DFT results

CsGaSBr$_2$ (space group P$\bar{1}$, No. 2); hybrid DFT (HSE06); magnetic moment 0.00 μB/formula unit
K$_4$Sr$_3$Bi$_3$Se$_{10}$ (space group C2/m, No. 12); r2SCAN+rVV10; magnetic moment 0.00 μB/formula unit